DFT results

With Boltzmann equation in r2SCAN+rVV10, we obtain for InGa2P3 in Cmc21 (temperature: 300) a mean lattice thermal conductivity in r2SCAN with dispersion forces at 300 K of 47.0 W/(m K), a lattice thermal conductivity in its worst direction at 300 K by the Boltzmann equation in r2SCAN of 46.49 W/(m K), a ratio of the best direction's lattice thermal conductivity to the worst's at 300 K by the Boltzmann equation in r2SCAN of 1.03, a mean width of the phonons, as a share of their frequency, at 300 K by the Boltzmann equation in r2SCAN of 0.33 % and a share of the lattice thermal conductivity that is tunnelling between modes at 300 K by the Boltzmann equation in r2SCAN of 0.17 %.